Simulation summary

monoclinic RuPt2Al4 (C2/m, monoclinic); DFT-r2SCAN; unit cell volume (Z = 2) 210.9 Å³
hexagonal YMn6Sn4Ge2 (P6/mmm, hexagonal); MACE-MPA-0 (machine-learned potential); unit cell volume 220.6 Å³; number of atoms in the cell 13
hexagonal V3Mn3B2C (P-62m, hexagonal); DFT-PBE; unit cell volume 84.60 Å³; number of atoms in the cell 9
Ti2CuAg3 (P-6m2); HISS; unit cell volume (6 atoms) 96.95 Å³; volume per atom 16.16 Å³